At the DFT-r2SCAN level, Ca3 Ni2 Sn7 (Cmmm) shows a Drude plasma energy ħΩ_p of 4.39 eV, a Fermi-surface rms average of v_F of 6.05 ×10⁵ m/s, a λ × ρ_0 of 16.5 ×10⁻¹⁶ Ω m², a lowest plasma frequency ω_p of 2.85 eV, a Drude plasma energy (maximum over directions) of 5.10 eV and a ρ × λ (best axis) of 12.6 ×10⁻¹⁶ Ω m².
According to DFT-r2SCAN, Sr2PtRhN2 (Pmmm) has a Drude plasma energy ħΩ_p of 5.02 eV, a Fermi-surface rms average of v_F of 7.78 ×10⁵ m/s, a λ × ρ_0 of 15.4 ×10⁻¹⁶ Ω m², a lowest plasma frequency ω_p of 1.13 eV, a Drude plasma energy (maximum over directions) of 6.11 eV and a ρ × λ (best axis) of 10.4 ×10⁻¹⁶ Ω m².
According to DFT-r2SCAN, Pd2 Se3 (C2/m) has a Drude plasma energy ħΩ_p of 2.72 eV, a Fermi-surface rms average of v_F of 4.23 ×10⁵ m/s, a λ × ρ_0 of 30.6 ×10⁻¹⁶ Ω m², a lowest plasma frequency ω_p of 2.45 eV, a Drude plasma energy (maximum over directions) of 3.17 eV and a ρ × λ (best axis) of 23.6 ×10⁻¹⁶ Ω m².
According to DFT-r2SCAN, Ta2Co2Rh (P4/mbm) has a Drude plasma energy ħΩ_p of 3.41 eV, a Fermi-surface rms average of v_F of 2.95 ×10⁵ m/s, a λ × ρ_0 of 13.8 ×10⁻¹⁶ Ω m², a lowest plasma frequency ω_p of 2.92 eV, a Drude plasma energy (maximum over directions) of 4.21 eV and a ρ × λ (best axis) of 9.97 ×10⁻¹⁶ Ω m².
According to r2SCAN+rVV10, Ir1 Te5 (C2/m) has a Drude plasma energy ħΩ_p of 4.75 eV, a Fermi-surface rms average of v_F of 7.40 ×10⁵ m/s, a λ × ρ_0 of 17.9 ×10⁻¹⁶ Ω m², a lowest plasma frequency ω_p of 4.53 eV, a Drude plasma energy (maximum over directions) of 4.92 eV and a ρ × λ (best axis) of 16.2 ×10⁻¹⁶ Ω m².
According to DFT-r2SCAN, Au6 Ga1 Zn8 (R-3) has a Drude plasma energy ħΩ_p of 6.19 eV, a Fermi-surface rms average of v_F of 9.82 ×10⁵ m/s, a λ × ρ_0 of 13.7 ×10⁻¹⁶ Ω m², a lowest plasma frequency ω_p of 5.50 eV, a Drude plasma energy (maximum over directions) of 6.50 eV and a ρ × λ (best axis) of 12.9 ×10⁻¹⁶ Ω m².
According to DFT-r2SCAN, Ag2 Ir2 La5 (Cmce) has a Drude plasma energy ħΩ_p of 2.34 eV, a Fermi-surface rms average of v_F of 2.35 ×10⁵ m/s, a λ × ρ_0 of 23.6 ×10⁻¹⁶ Ω m², a lowest plasma frequency ω_p of 1.96 eV, a Drude plasma energy (maximum over directions) of 2.69 eV and a ρ × λ (best axis) of 19.5 ×10⁻¹⁶ Ω m².
At the DFT-r2SCAN level, Al3 La1 O7 Yb1 (P21) shows a Drude plasma energy ħΩ_p of 0.63 eV, a Fermi-surface rms average of v_F of 1.27 ×10⁵ m/s, a λ × ρ_0 of 369 ×10⁻¹⁶ Ω m², a lowest plasma frequency ω_p of 0.60 eV, a Drude plasma energy (maximum over directions) of 0.66 eV and a ρ × λ (best axis) of 350 ×10⁻¹⁶ Ω m².
According to DFT-r2SCAN, Ir1 Rh1 V2 (Cmmm) has a Drude plasma energy ħΩ_p of 4.70 eV, a Fermi-surface rms average of v_F of 3.72 ×10⁵ m/s, a λ × ρ_0 of 9.67 ×10⁻¹⁶ Ω m², a lowest plasma frequency ω_p of 3.63 eV, a Drude plasma energy (maximum over directions) of 5.61 eV and a ρ × λ (best axis) of 6.28 ×10⁻¹⁶ Ω m².
According to r2SCAN+rVV10, C45H27EuO6 (P1) has a Drude plasma energy ħΩ_p of 0.25 eV, a Fermi-surface rms average of v_F of 0.40 ×10⁵ m/s, a λ × ρ_0 of 444 ×10⁻¹⁶ Ω m², a lowest plasma frequency ω_p of 0.02 eV, a Drude plasma energy (maximum over directions) of 0.43 eV and a ρ × λ (best axis) of 150 ×10⁻¹⁶ Ω m².
At the DFT-r2SCAN level, Nb2 V4 W3 (P-3m1) shows a Drude plasma energy ħΩ_p of 6.26 eV, a Fermi-surface rms average of v_F of 4.44 ×10⁵ m/s, a λ × ρ_0 of 6.28 ×10⁻¹⁶ Ω m², a lowest plasma frequency ω_p of 5.99 eV, a Drude plasma energy (maximum over directions) of 6.39 eV and a ρ × λ (best axis) of 5.95 ×10⁻¹⁶ Ω m².
According to r2SCAN+U, Pu3Br3F5 (P-62m) has a Drude plasma energy ħΩ_p of 0.69 eV, a Fermi-surface rms average of v_F of 0.68 ×10⁵ m/s, a λ × ρ_0 of 75.6 ×10⁻¹⁶ Ω m², a lowest plasma frequency ω_p of 0.16 eV, a Drude plasma energy (maximum over directions) of 1.18 eV and a ρ × λ (best axis) of 26.7 ×10⁻¹⁶ Ω m².